Calculated properties

Calculations on LaNi4RhH6 in No. 156 with r²SCAN (remark: the magnetic order is undecided) yield a magnetic moment of 0.50 μB/formula unit. Calculations on KBa3VSb4 in No. 218 with r²SCAN yield a net magnetic moment of 0.00 μB/formula unit. With r²SCAN, we obtain for InAsS4 in I-4 a total spin moment of 0.00 μB/formula unit. Calculations on Zr5CrN6 in No. 12 with HSE06 (remark: not the ground state) yield a net moment of 2.86 μB/formula unit. With r²SCAN, we obtain for CoIr2 in No. 164 (remark: other calculations of this phase find no net moment) a net magnetic moment of 1.84 μB/formula unit. Calculations on CsK2Mn2O4 in No. 70 with PBE+U (remark: another spin order may be lower) yield a total spin moment of 9.0 μB per formula unit. Calculations on CaMg4O5 in C2/m with r²SCAN yield a net magnetic moment of 0.00 μB per formula unit. Calculations on Ba3Ru2O7 in No. 139 with PBE yield a net moment of 4.18 μB/formula unit. Calculations on Sc3Zr7Mo2N12 in C2/m with r²SCAN yield a magnetic moment of 0.00 μB/formula unit. With revPBE, we obtain for tetragonal MoO2 a total magnetic moment per formula unit of 2.00 μB. Calculations on FeGaF5 in No. 63 with PBE+U yield a total magnetic moment of 0.00 μB/formula unit. With MS-PBEl, we obtain for CoAl5 in P-3m1 (remark: another spin order may be lower) a net magnetic moment of 0.70 μB per formula unit. Calculations on Yb3AgO6 in No. 2 with r²SCAN yield a net magnetic moment of 0.00 μB/formula unit. With HSE06, we obtain for MnFe2Al3 in No. 123 (remark: doubtful: the run may have ended in a false, metastable or unconverged electronic or spin state) a net moment per formula unit of 3.70 μB. With r²SCAN, we obtain for bixbyite Nd2O3 (remark: 4f moments left out) a magnetic moment of 0.00 μB per formula unit. Calculations on U4Pt11Ga20 in C2/m with r²SCAN yield a net moment per formula unit of 0.00 μB.